Calculated properties

formula & theory & result \\
\hline
α-MoGe2(100)/X1-La2SiO5(010) & r²SCAN+rVV10 & shortest distance across 1.92 Å; interface dipole 1.39 eV \\
Pm-3m Ti3AlN(110) on R-3m RbYS2(10-14) & r²SCAN+rVV10 & shortest distance across 2.42 Å; interface dipole 0.767 eV \\
cubic TbHg(110)/tetragonal K2HgO2(110) & r²SCAN+rVV10 & shortest distance across 2.06 Å; interface dipole 1.73 eV \\
hexagonal LaGa2(10-12)/tetragonal BaTiO3(100) & r²SCAN+rVV10 & shortest distance across 2.34 Å; interface dipole -1.65 eV \\
tetragonal Nb5Se4(100)/fluorite-type HgF2(111) & r²SCAN+rVV10 & shortest distance across 1.96 Å; interface dipole -1.84 eV \\
R-3m HgIn(11-20) on Cmce KO(010) & r²SCAN+rVV10 & shortest distance across 2.31 Å; interface dipole 2.44 eV \\
hexagonal LiPd(10-11)/cubic ZnS(110) & r²SCAN+rVV10 & shortest distance across 2.28 Å; interface dipole -1.21 eV \\
CsCl-type PrCd(111)/trigonal HfS2(0001) & r²SCAN+rVV10 & shortest distance across 2.75 Å; interface dipole -2.67 eV \\
cubic MgAu(110)/cubic Cu3NbS4(110) & r²SCAN+rVV10 & shortest distance across 2.48 Å \\
body-centered tetragonal In(101)/cubic GaSb(111)B, coincidence cell 2 & r²SCAN+rVV10 & shortest distance across 2.71 Å; interface dipole -0.586 eV \\
monoclinic CoGe(001)/tetragonal ZrSiS(001) & r²SCAN+rVV10 & shortest distance across 2.23 Å \\
orthorhombic Ru5Si3(100)/rhombohedral GaF3(0001) & r²SCAN+rVV10 & shortest distance across 1.71 Å; interface dipole -3.24 eV \\
cubic LaTe(100)/hexagonal CdSe(11-20) & r²SCAN+rVV10 & shortest distance across 2.92 Å; interface dipole -1.60 eV \\
trigonal GeO2(10-11)/trigonal Te(10-10) & r²SCAN+rVV10 & shortest distance across 2.07 Å \\
fcc Al(100)/cubic ZnGa2O4(110) & r²SCAN+rVV10 & shortest distance across 1.80 Å; interface dipole 0.08 eV \\
trigonal Ti2O(10-10)/monoclinic AlGa3N4(010) [wurtzite (11-20)] & r²SCAN+rVV10 & shortest distance across 1.86 Å; interface dipole -0.33 eV \\
P4/mmm FePt(101) on I-42d AgAlSe2(101) & r²SCAN+rVV10 & shortest distance across 2.50 Å; interface dipole 0.216 eV \\
bcc Mo(100)/monoclinic Al2O3(100) & r²SCAN+rVV10 & shortest distance across 2.30 Å; interface dipole 0.833 eV \\
cubic Cu3NbSe4(110)/tetragonal InGaSb2(100) [zincblende (110)] & r²SCAN+rVV10 & shortest distance across 2.47 Å \\
bcc Li(110)/tetragonal Pd4Se(100), coincidence cell 3 & r²SCAN+rVV10 & shortest distance across 2.35 Å \\
Pnma PtGe(011) on Pnma CaH2(001) & r²SCAN+rVV10 & shortest distance across 1.68 Å; interface dipole 2.37 eV \\
Fm-3m Ni(100) on Fm-3m CaO(100) & r²SCAN+rVV10 & shortest distance across 2.14 Å; interface dipole 3.12 eV \\
Fm-3m Cu(100) on Pmc21 ScAlN2(010) [wurtzite (10-10)] & r²SCAN+rVV10 & shortest distance across 2.00 Å; interface dipole 2.08 eV \\
R-3m Bi4Se3(0001) on P-3m1 CaMg2N2(0001) & r²SCAN+rVV10 & shortest distance across 2.74 Å; interface dipole 1.52 eV \\
I4/mmm SrGa4(101) on Fdd2 Au2O3(100) & r²SCAN+rVV10 & shortest distance across 1.79 Å; interface dipole -1.61 eV \\
cubic AlP(110)/skutterudite IrSb3(110) & r²SCAN+rVV10 & shortest distance across 2.38 Å \\
cubic Mo3Ge(111)/trigonal HfS2(0001) & r²SCAN+rVV10 & shortest distance across 2.47 Å; interface dipole -1.12 eV \\
pyrite-type CuS2(110)/rhombohedral MoS2(0001) & r²SCAN+rVV10 & shortest distance across 2.91 Å; interface dipole 0.03 eV \\
I41/amd Sn(110) on F-43m TaRuSb(110) & r²SCAN+rVV10 & shortest distance across 2.74 Å; interface dipole 0.471 eV \\
P42/mnm Ti2N(111) on R-3c GaF3(10-14) & r²SCAN+rVV10 & shortest distance across 2.01 Å; interface dipole -2.06 eV \\
orthorhombic CaNb2O4(100)/cubic GaAs(110) & r²SCAN+rVV10 & shortest distance across 2.59 Å \\
hexagonal VP(10-10)/orthorhombic Ba2PdF6(100) & r²SCAN+rVV10 & shortest distance across 2.03 Å; interface dipole 0.70 eV \\